Simulation summary

According to PBE+D3(BJ), PbHg5S6 (Pm) has a cell volume of 318.6 Å³ and a number of formula units Z of 1.

According to DFT (LDA), Co₂InGe₂ (P3̄m1, trigonal) has a cell volume of 72.71 Å³ and a number of atoms in the cell of 5.

According to DFT (r2SCAN), LiTm₂Rh₃ (P3̄m1, trigonal) has a cell volume (12 atoms) of 202.2 Å³ and a volume per atom of 16.85 Å³.

At the rMS-RPBEl level, NaAgAl₂S₂Te₂ (C2, monoclinic) shows a cell volume (16 atoms) of 442.8 Å³.

According to DFT (PBE), PbSc₂B₂O₇ (R32, rhombohedral) has a cell volume (hexagonal axes) of 614.4 Å³, a number of formula units Z of 3 and a volume per atom of 17.07 Å³.

According to GFN1-xTB (tight binding), hcp Ru has a cell volume of 28.14 Å³, a number of atoms in the cell of 2 and a volume per atom of 14.07 Å³.

At the DFT (PBEsol) level, Rh₂CdGa₃ (Fmmm, orthorhombic) shows a cell volume of 422.9 Å³, a number of formula units Z of 4 and a volume per atom of 17.62 Å³.

According to DFT (r2SCAN), PtAgO2 (P2/m) has a cell volume of 108.6 Å³, a number of atoms in the cell of 8 and a volume per atom of 13.58 Å³.

At the LAK level, InGaN₂ (P3m1, trigonal) shows a cell volume (4 atoms) of 55.79 Å³.

According to r2SCAN+rVV10, Ta13S27 (R3) has a cell volume (hexagonal axes, Z = 3) of 2494 Å³.

At the PET-OMAD-S+D3(BJ) (machine-learned potential) level, ScInAl₂N₄ (P4̄2m, tetragonal) shows a cell volume of 98.18 Å³ and a number of formula units Z of 1.

At the DFT (PBEsol) level, Te (P3₁21, trigonal) shows a cell volume (3 atoms) of 95.19 Å³ and a volume per atom of 31.73 Å³.

According to HSE06+D3, Ag₂CdSiTe₃Se (Cm, monoclinic) has a cell volume of 455.8 Å³, a number of formula units Z of 2 and a volume per atom of 28.49 Å³.

At the SevenNet-l3i5 (machine-learned potential) level, ZrWMn₄ (F4̄3m, cubic) shows a cell volume of 324.5 Å³ and a number of formula units Z of 4.

According to PET-OMat-S (machine-learned potential), hexagonal TaB₂ has a cell volume (Z = 1) of 27.65 Å³.

According to MACE-MPA-0 (machine-learned potential), Sn2S3Te (Ima2) has a cell volume of 638.3 Å³, a number of formula units Z of 4 and a volume per atom of 26.60 Å³.